Simulation summary

Compound; Symmetry; Functional; Result
La4Pt2Cd2As5; R-3m; DFT-r2SCAN; "volume of the conventional unit cell (hexagonal axes) 963.3 Å³; number of formula units Z 3"
Na5AgAs2S8; Pm; DFT-PBEsol; "unit cell volume 405.6 Å³; number of atoms in the cell 16; volume per atom 25.35 Å³"
orthorhombic MgB12C2; -; r2SCAN+rVV10; "unit cell volume 433.8 Å³; number of atoms in the cell 60"
CdCu2Zn2Se5; R3m; DFT-HSE06; cell volume V (hexagonal axes, Z = 3) 692.5 Å³
CsMg2Cd2Bi3; P4mm; PET-OMat-S (machine-learned potential); "cell volume V (8 atoms) 283.3 Å³; volume per atom 35.41 Å³"
tetragonal zirconium oxide sulfide; P4/nmm; SevenNet-l3i5 (machine-learned potential); "conventional cell volume (6 atoms) 84.31 Å³; volume per atom 14.05 Å³"
rock-salt SnSe; Fm-3m; AM05; unit-cell volume (8 atoms) 210.9 Å³
carbon dioxide; P42/mnm; r2SCAN+D3(BJ)-ATM; "conventional cell volume 84.47 Å³; number of formula units Z 2"
dizirconium carbide; Pa-3; DFT-PBE; "unit cell volume 194.5 Å³; number of atoms in the cell 12"
SbGaSe2Te; Pm; r2SCAN+D3(BJ); "conventional cell volume (10 atoms) 281.3 Å³; volume per atom 28.13 Å³"
In2Ga2P2SbAs; P2; PET-OMAD-S (machine-learned potential); "volume of the unit cell 203.0 Å³; number of formula units Z 1; volume per atom 25.38 Å³"
CaLaAl; P63/mmc; DFT-r2SCAN; "conventional cell volume 181.3 Å³; number of formula units Z 2"
Ca4YScTe6; C2/m; r2SCAN+SOC; "unit cell volume 728.4 Å³; number of atoms in the cell 24"
C14 SrMg2; P63/mmc; DFT-PBEsol; "volume of the conventional unit cell 365.4 Å³; number of formula units Z 4"
NiAu2InBi; P3m1; r2SCAN+rVV10; "unit cell volume 222.7 Å³; number of formula units Z 2"
ZrTi2C3; I4/mmm; DFT-r2SCAN; unit cell volume (Z = 2) 134.7 Å³
cesium lead trifluoride; R3m; r2SCAN+rVV10; "cell volume V (hexagonal axes) 387.4 Å³; number of formula units Z 3; volume per atom 25.83 Å³"
magnesium germanium nitride; R-3m; DFT-PBE; unit cell volume (hexagonal axes, 12 atoms) 171.0 Å³
YAg2Al3; P6/mmm; DFT-PBEsol; unit cell volume (18 atoms) 335.9 Å³
Cs3LuF6; Fm-3m; PET-MAD-S 1.6 (machine-learned potential); "cell volume V 938.0 Å³; number of atoms in the cell 40"
molybdenum(IV) oxide; I4/m; DFT-PBE; "cell volume V (Z = 8) 349.0 Å³; volume per atom 14.54 Å³"
Hf4CN2; I4/mmm; r2SCAN+SOC; cell volume V (14 atoms) 189.2 Å³
seligmannite (PbCuAsS3); -; r2SCAN+D3; volume of the unit cell (Z = 4) 535.9 Å³
PbCdSTe; R3m; DFT (LDA); "unit cell volume (hexagonal axes, 12 atoms) 363.2 Å³; volume per atom 30.27 Å³"